witherite (BaCO₃) [Pnma, no. 62], (100) surface plane, top layer CO₃, then 2 Ba
functional: DFT-r2SCAN
surface energy σ: 0.47 J/m²